Simulation summary

Formula  Space group  System  Functional  Remark  Result  experimental value
TlCd(NO2)3  R3  O vacancy, site 9b at 0.11 0.38 0.43  r²SCAN with HSE06 band edges  -  unpaired electrons (charge +2) 0.00; unpaired electrons (charge +1) 1; unpaired electrons (charge 0) 2; unpaired electrons (charge -1) 1  -
TaCo2Al  Fm-3m  Hg substituting for Al, 1 in 8  DFT-HSE06  doubtful: it includes the strain energy of another functional's geometry  substitution energy 3.0 eV  -
ordered GeTe0.25Se0.75  #160  -  r²SCAN+rVV10  -  vibrational free energy (50 K) 21 meV/atom; vibrational free energy (100 K) 14 meV/atom; vibrational free energy (200 K) -12 meV/atom; vibrational free energy (298 K) -51 meV/atom; vibrational free energy (600 K) -212 meV/atom; vibrational free energy (1000 K) -486 meV/atom  -
C10H12N4O2SZn  #2  -  r²SCAN+rVV10  -  electrons per atom (filled shells, Zn 3d) 10; band centre from the valence band top (filled shells, Zn 3d) -5.10 eV; electrons per atom (filled shells, C 2p) 2.6; band centre from the valence band top (filled shells, C 2p) -5.52 eV; electrons per atom (filled shells, O 2p) 4.8; band centre from the valence band top (filled shells, O 2p) -4.19 eV  -
Ni  R-3m  -  r²SCAN + SOC  -  spin magnetisation 0.78 T  Ni (Fm-3m): saturation magnetisation = 0.641 T
CrSbO4  #14  -  DFT-HSE06  -  calculated band gap 3.7 eV  -
HgIn2Te4  I-42m  on the r2SCAN+rVV10 structure  r²SCAN+rVV10 with independent particles and r²SCAN+rVV10's gap  at long wavelengths  refractive index 3.24; birefringence 0.0314  -
CaCu2Si  #194  -  r²SCAN+SOC  -  volume 18 Å³ per atom  -
ordered InAs0.75P0.25  #25  -  r²SCAN + SOC  The undoped crystal's own electrons and holes change the coefficient by 10 μV/K or more up to 10¹⁸ per cm³ at 600 K and up to 10¹⁹ at 900 K, and the second set's often at heavier doping and lower temperature too. Those values, of which some even have their sign reversed, hang on the gap, and on giving electrons and holes the same relaxation time. r2SCAN usually makes a gap too narrow. HSE06 gives these bands a gap of 0.59 eV  undoped Seebeck coefficient (c, 600 K) -193 μV/K; undoped Seebeck coefficient (c, 900 K) -130 μV/K  -
Ga4Al2AsSb5  #5  +1% isotropic strain within the (001) plane  DFT-r2SCAN  -  hole mass (harmonic mean over directions) 0.104 m_e; energy relative to the unstrained cell 1.832 meV/atom; mean in-plane stress, positive in tension 1.079 GPa  -
NiNF  #164  -  r²SCAN+rVV10  -  mean Bader charge (Ni) 1.26 e; mean Bader charge (N) -0.56 e; mean Bader charge (F) -0.71 e  -
ZrTi2Mo  #123  -  DFT-HSE06  -  formation energy 0.0 eV per atom  -
Cu2CdGeSeS3  Cm  (010) surface, ending in CuS over CdGeSeS  DFT-r2SCAN  -  tensile surface stress averaged over directions 0.0 N/m  -
C13H16N2O2S  P-1  -  r²SCAN+rVV10  -  electron density of states mass 4.3 m_e; effective density of conduction states at 300 K 2.2e+20 per cm³; distance to the next conduction band 0.28 eV; hole mass 17 m_e; hole density of states mass 13 m_e; effective density of valence states at 300 K 1.1e+21 per cm³  -
Ba3Bi4  #63  -  r²SCAN+rVV10  -  interband ε2 (0.5 eV) 31; interband ε2 (0.75 eV) 11; interband ε2 (1 eV) 12; interband ε2 (1.25 eV) 19; interband ε2 (1.5 eV) 24; interband ε2 (2 eV) 17  -
Mg2ZnO3  #164  Ag_Zn center, sublattice concentration 1/4  DFT-r2SCAN  -  net spin moment of the cell 0.999 μB; largest spin moment on one atom 0.458 μB  -